1. Zr2InN MAX phase, -0.75% (0001) biaxial strain: HSE volume 17 Å³ per atom
2. Ca3CoScO6 (R-3c): r²SCAN+U field gradient Vzz (O) 6.00 ×10²¹ V/m², field gradient's asymmetry (O) 0.22, quadrupole coupling size (O) 3.72 MHz, highest NQR line (O) 1.10 MHz
3. Rb4SrCl6 (R-3c): r²SCAN+rVV10 energy above hull 18 meV/atom, cohesive energy 3.64 eV/atom, density 2.94 g/cm³
4. Cs2LiInF6 (P-3m1): DD-r²SCANH calculated smallest direct gap 11.22 eV
5. Sr3Cu3Zn8 (Immm): r²SCAN interband ε2 (3 eV) 7.4, interband ε2 (5 eV) 3.9
6. WC/GaN (10-10) Schottky junction: r²SCAN interface energy 3.32 J/m²
7. pseudobrookite magnesium dititanate(110) slab: r²SCAN surface energy 0.9 J/m²
8. Sr2Ni2O5 (Pbam): r²SCAN+U volume 12 Å³ per atom
9. Sr2CdAsP (Cmc2_1): r²SCAN+rVV10 shear modulus 30.0 GPa, Young's modulus 74.5 GPa, Poisson ratio 0.24, density 4.73 g/cm³, hydrostatic bulk modulus 47.2 GPa, universal anisotropy index 0.34
10. chalcopyrite silver indium sulfide: GGA-PBEsol shear modulus (Hill average) 16.32 GPa, Young's modulus (Hill average) 45.09 GPa, elastic constant C11 75.65 GPa, elastic constant C12 57.28 GPa, elastic constant C13 56.97 GPa, elastic constant C33 75.30 GPa
11. NbO2 (P-1): r²SCAN states at the Fermi level 0.23 per eV per atom
12. AlOF (aluminum oxyfluoride) (Pmmn): HSE calculated least direct gap 7.72 eV, calculated band gap with spin-orbit coupling 7.72 eV
13. K2SrAsS4 (P1): HSE calculated least direct gap 2.68 eV, calculated band gap with spin-orbit coupling 2.63 eV
14. monolayer Sb2Te3 on TiSe2: r²SCAN+rVV10 with HSE06 band edges (remark: this method failed a lab check: a barrier's change between two contacts, against spectra) electron barrier 0.534 eV, hole barrier 0.200 eV
15. Ba5CaTe6 (C2/m): r²SCAN+rVV10 and r²SCAN hole Frohlich coupling 2.02, hole polaron binding 38 meV, hole polaron mass 0.86 m_e, mean longitudinal polar phonon 18 meV
16. La2Pt2Ag (Cmmm): MACE-MPA-0 (machine-learned potential) lowest optical phonon at the zone centre (negative if imaginary) 38.76 cm⁻¹